compound; space group; system; functional; remark; result; measured
Ti2Nb4O; No. 12; spin-orbit: if heavy; isotropic Eliashberg theory in r²SCAN; -; superconducting temperature by isotropic Eliashberg theory 10.5 K; -
GaAl2C; No. 194; -; r2SCAN meta-GGA; -; phonon-limited resistivity at 300 K 19.0 μΩ cm; -
Sn2ZnS2Se; Cmc21; -; HSE06 hybrid DFT; -; calculated smallest direct gap 2.043 eV; -
SrAu2Sn2; I4/mmm; on the lattice of SrAu2Al2; DFT (PBEsol); doubtful; Drude plasma energy (along c) 5.200 eV; -
InSn2Sb; No. 122; -; r²SCAN+rVV10; -; volume 35.2 Å³/atom; -
Bi4HfSi5O18; No. 6; -; HSE06 hybrid DFT; -; formation energy -2.35 eV/atom; -
Li2PtH2; Immm; -; r²SCAN + spin-orbit coupling; The undoped crystal's own electrons and holes change the coefficient by 10 μV/K or more up to 10²¹ per cm³ at 300 K, up to 10²¹ at 600 K and up to 10²¹ at 900 K, and the second set's often at heavier doping and lower temperature too. Those values hang on the overlap, and on giving electrons and holes the same relaxation time. r2SCAN can close a real gap. HSE06 gives these bands no gap; "undoped conductivity over relaxation time (300 K) 350 ×10¹⁸ per Ω m s; undoped conductivity over relaxation time (600 K) 340 ×10¹⁸ per Ω m s; undoped conductivity over relaxation time (900 K) 340 ×10¹⁸ per Ω m s"; -
SnZnSe2; P63mc; -; r²SCAN+rVV10; -; "density 5.386 g/cm³; mean distance to the nearest neighbour 2.542 Å; lattice constant a 3.978 Å; lattice constant c 15.39 Å; mean distance from the Se site to its first shell of neighbours 2.591 Å"; -
Ti5Si3O; No. 193; -; r2SCAN meta-GGA; -; "interband ε2 (3 eV) 13; interband ε2 (5 eV) 8.1"; -
KTlHgF6; No. 149; -; r2SCAN meta-GGA; -; "mean Bader basin volume (K) 20.8 Å³; mean Bader basin volume (Tl) 15.4 Å³; mean Bader basin volume (Hg) 19.3 Å³; mean Bader basin volume (F) 17.7 Å³"; -
α-quartz SiO2; No. 154; gallium-tin pair (Ga_Si–Sn_Si); r2SCAN meta-GGA; some electrons of Ga_Si–Sn_Si(-2) may be the host's own; binding energy (positive if they attract) (Ga_Si(-1) + Sn_Si(-1) → Ga_Si–Sn_Si(-2)) -0.99 eV; -
ZrVI6; No. 162; -; r²SCAN+U+rVV10; -; "shear modulus 8.2 GPa; Young's modulus 20.3 GPa; Poisson ratio 0.24; density 4.97 g/cm³; hydrostatic bulk modulus 12.3 GPa; universal anisotropy index 1.5"; -
CeNiGe2; No. 63; -; r2SCAN meta-GGA; -; "log moment slope with log volume 1.17; hydrostatic bulk modulus 96.1 GPa"; -
CoAg7; No. 139; -; DFT (PBEsol); -; formation energy 0.19 eV/atom; -
PrNi2P2; I4/mmm; (101) surface, ending in P over Ni; r2SCAN meta-GGA; -; work function 4.73 eV; -
Mg3[BPO4(OH)3]2·6H2O; No. 2; -; r²SCAN+rVV10; -; "energy above hull 0.0 meV/atom; cohesive energy 4.56 eV/atom; density 2.27 g/cm³"; density 2.204 g/cm³ (lünebergite, X-ray density)